Within r2SCAN+U, V$_{3}$PbTl$_{2}$F$_{12}$ in C2/m is found to have a Fermi-level density of states g(E$_{F}$) in the presence of SOC of 0.18 per eV per atom.
GaAu$_{11}$Ca in C2/m was studied in DFT-r2SCAN, where its Fermi-level density of states g(E$_{F}$) in the presence of SOC equals 0.27 per eV per atom.
Within DFT-r2SCAN, TaHf$_{4}$Sc$_{3}$N$_{8}$ in R$\bar{3}$m is found to have a Fermi-level density of states g(E$_{F}$) in the presence of SOC of 0.27 per eV per atom and a binding energy per atom relative to free atoms (SOC included) of 7.07 eV per atom.
Within DFT-r2SCAN, Pt$_{2}$Ni$_{5}$Nb in Pbam is found to have a Fermi-level density of states g(E$_{F}$) in the presence of SOC of 0.94 per eV per atom and a binding energy per atom relative to free atoms (SOC included) of 5.19 eV per atom.